{"compound": "CdZn3Se2Te2", "space_group": "R3m", "system": "+1.5% uniaxial strain along [11-20]", "method": "DFT-PBEsol", "lowest optical phonon frequency at Γ (imaginary shown as negative) [cm-1]": 27.16}
{"compound": "TiNbGaC", "space_group": "P-6m2", "method": "DFT-PBEsol", "formation enthalpy [eV/atom]": -0.76}
{"compound": "C28H26Pb2", "space_group": "P-1", "method": "PBEsol+D3(BJ)", "remark": "doubtful", "hole effective mass (harmonic mean over directions) [m0]": 4.335}
{"compound": "ullmannite-type IrSbSe", "space_group": "P2_13", "method": "DFT (r2SCAN)", "pressure shift rate of the highest-frequency vibrational mode [cm-1/GPa]": 2.4, "mode Grüneisen parameter γ of the highest optical phonon": 1.41, "minimum of −∂ln ωi/∂ln V over modes with ωi ≥ 50 cm-1": 0.8, "bulk modulus B [GPa]": 143}
{"compound": "BaPd4Ga8", "space_group": "I4/mmm", "method": "DFT (r2SCAN)", "imaginary part of the dielectric constant due to interband transitions at 3 eV": 11, "imaginary part of the dielectric constant due to interband transitions at 5 eV": 8.8}
{"compound": "BaInNbO5", "space_group": "C2/c", "method": "DFT (r2SCAN)", "formation enthalpy [eV/atom]": -2.66}
{"compound": "Ni8GaSi2", "space_group": "C2/m", "method": "DFT (r2SCAN)", "Ni 3d electron count per atom (filled states)": 8.9, "centroid of the occupied Ni 3d PDOS (EF = 0) [eV]": -2.06, "Ga 4s electron count per atom (filled states)": 1.3, "centroid of the occupied Ga 4s PDOS (EF = 0) [eV]": -7.73, "Ga 4p electron count per atom (filled states)": 2.6, "centroid of the occupied Ga 4p PDOS (EF = 0) [eV]": -4.13}
{"compound": "ordered Ba0.25Sr0.75CaSb", "space_group": "Amm2", "method": "DFT (r2SCAN)", "mean bond length at the Ba site for 13-fold coordination [Å]": 3.931}
{"compound": "(111)-oriented LaLuO3 surface", "space_group": "Ibca", "method": "DFT (r2SCAN)", "specific surface energy [J m-2]": 0.83}
{"compound": "TlC3H2Se", "space_group": "P-1", "system": "mobile holes (h⁺)", "method": "r2SCAN + spin-orbit coupling", "S (900 K, doping 1e+18 cm⁻³) [μV K⁻¹]": 711, "S (900 K, doping 1e+19 cm⁻³) [μV K⁻¹]": 514, "S (900 K, doping 1e+20 cm⁻³) [μV K⁻¹]": 317, "S (900 K, doping 1e+21 cm⁻³) [μV K⁻¹]": 129}
{"compound": "antifluorite Na2S", "system": "mobile holes (h⁺)", "method": "r2SCAN + spin-orbit coupling", "S (300 K, doping 1e+18 cm⁻³) [μV K⁻¹]": 784, "S (300 K, doping 1e+19 cm⁻³) [μV K⁻¹]": 586, "S (300 K, doping 1e+20 cm⁻³) [μV K⁻¹]": 390, "S (300 K, doping 1e+21 cm⁻³) [μV K⁻¹]": 205}
{"compound": "Zr2PtPdGe2", "space_group": "P-6m2", "method": "DFT (r2SCAN)", "D(E) averaged from about 0.2 eV below to about 0.2 eV above EF [states/eV per atom]": 0.650, "direction-averaged Drude plasma frequency [eV]": 4.742, "unscreened plasma energy in the basal plane [eV]": 3.160, "Drude plasma frequency for light polarized along c [eV]": 6.891, "mean ρ0 × λ over crystal directions [10⁻¹⁶ Ω m²]": 11.01, "in-plane ρ0 × λ (⊥ c) [10⁻¹⁶ Ω m²]": 32.00}
{"compound": "Cs5Tl2Br12", "space_group": "P-1", "method": "r2SCAN+rVV10", "average Bader volume per Cs atom [Å^3]": 39.9, "average Bader volume per Tl atom [Å^3]": 23.3, "average Bader volume per Br atom [Å^3]": 42.0}
{"compound": "Tb2FeGa8", "space_group": "P4/mmm", "method": "DFT (r2SCAN)", "principal component of the electric field gradient at the iron site [×10²¹ V/m²]": 0.80, "asymmetry parameter of the electric field gradient at Fe": 0.00}
{"compound": "YNi2Ge2", "space_group": "P4/nmm", "method": "r2SCAN+rVV10", "formation enthalpy [eV/atom]": -0.74}
{"compound": "Na(100) grown on ScPt3(100)", "method": "r2SCAN+rVV10", "work of interfacial separation [J m-2]": 1.82, "shortest film–substrate distance [Å]": 2.77, "contact potential Vc [eV]": -2.58}
{"compound": "wurtzite-derived Mg2PN3", "method": "DFT (r2SCAN)", "formation enthalpy [eV/atom]": -1.12}
{"compound": "SrCa2MgF8", "space_group": "P2/m", "method": "r2SCAN + spin-orbit coupling", "VB spin splitting [meV]": 0.00, "valence-band spin-splitting strength αv [eV Å]": 0.00, "CB spin splitting [meV]": 0.00, "k-linear conduction-band spin-splitting coefficient [eV Å]": 0.00}
{"compound": "Hf2VNbN4", "space_group": "P3m1", "method": "DFT (r2SCAN)", "ρ [g/cm³]": 10.87, "mean distance to the closest neighbouring atom [Å]": 2.183, "a-axis lattice constant [Å]": 3.019, "c-axis lattice parameter [Å]": 10.78, "average of the 6 shortest interatomic distances from the V site [Å]": 2.145}
{"compound": "La6RuBr10", "space_group": "P-1", "method": "hybrid DFT (HSE06)", "calculated band gap Eg [eV]": 0.74}
{"compound": "Ca5MgTe5S", "space_group": "Cm", "system": "(100) in-plane biaxial strain of -0.75%", "method": "PET-MAD-S 1.6+D3(BJ) (machine-learned potential)", "strain-induced change in total energy [meV per atom]": 0.868, "average in-plane stress (tensile positive) [GPa]": -0.629}
{"compound": "BaAg2Hg2O4", "space_group": "P4/nbm", "method": "DFT (r2SCAN)", "phonon free energy Fph(50 K) [meV per atom]": 40, "phonon free energy Fph(100 K) [meV per atom]": 34, "phonon free energy Fph(200 K) [meV per atom]": 11, "phonon free energy Fph(298 K) [meV per atom]": -21, "phonon free energy Fph(600 K) [meV per atom]": -160, "phonon free energy Fph(1000 K) [meV per atom]": -402}
{"compound": "FrFeF6", "space_group": "R-3", "method": "HISS", "remark": "without LO-TO splitting", "top zone-centre optical mode [cm-1]": 704}
{"compound": "TaAu3Po4", "space_group": "P-43m", "method": "r2SCAN+rVV10 shifted to the HSE06 gap", "n∞": 3.54, "ε_inf": 12.6, "real part of the complex refractive index at 589 nm": 4.64, "E_onset (direct absorption, α = 1/μm) [eV]": 1.22, "calculated E_onset − Eg [eV]": 0.22, "E_onset (direct absorption, α = 10/μm) [eV]": 1.73}
{"compound": "C14H12CdO8S", "space_group": "P2/c", "method": "r2SCAN+rVV10", "average Bader volume per Cd atom [Å^3]": 16.3, "average Bader volume per H atom [Å^3]": 4.6, "average Bader volume per C atom [Å^3]": 10.4, "average Bader volume per O atom [Å^3]": 17.0, "average Bader volume per S atom [Å^3]": 6.9}
{"compound": "KHg2RuCl8", "space_group": "P-1", "method": "r2SCAN+rVV10 shifted to the HSE06 gap", "calculated E_onset − Eg [eV]": 0.01, "E_onset (direct absorption, α = 10/μm) [eV]": 3.85, "direct-transition absorption coefficient α(589 nm) [per μm]": 0.00, "ideal PCE at 0.5 μm absorber thickness (direct transitions only) [%]": 5.2}
{"compound": "TmVO4", "space_group": "I41/amd", "system": "at 300 K", "method": "DFT (r2SCAN)", "3rd-order/2nd-order force ratio in percent for thermal displacements with classical statistics": 14, "percent of heat-carrying phonon scattering due to four-phonon processes": 6, "tunnelling contribution as a percentage of thermal conductivity": 5}
{"compound": "NaH4AsO5", "space_group": "P2_1/m", "system": "As-site Mo, 1 out of 4", "method": "DFT (LDA)", "net spin magnetic moment per cell [Bohr magnetons]": 1, "largest local magnetic moment (spin contribution) [Bohr magnetons]": 0.742}
{"compound": "SrPd12P6", "space_group": "R-3m", "method": "DFT (r2SCAN)", "formation enthalpy [eV/atom]": -0.55}
{"compound": "m-ZrO2", "system": "complex of Zr-site Ti and Zr-site Sr", "method": "DFT (r2SCAN)", "remark": "the host may rearrange around Sr_Zr–Ti_Zr(0)", "E(0/2-) - E_VBM [eV]": 0.66}
{"compound": "(001)-oriented Fe2Pt surface", "space_group": "I4_1/amd", "system": "film thickness 22.6 Å", "method": "EV93", "D(E) averaged from about 0.2 eV below to about 0.2 eV above EF [states/eV per atom]": 0.823, "spin polarization P close to the Fermi level [%]": -67.73, "largest local magnetic moment (spin contribution) [Bohr magnetons]": 2.991}
{"compound": "VPdB", "space_group": "Cmcm", "method": "DFT (r2SCAN)", "L* (CIELAB colour)": 83, "a* value": 0.00, "CIE 1976 b* coordinate": 4, "metric chroma C*ab": 4}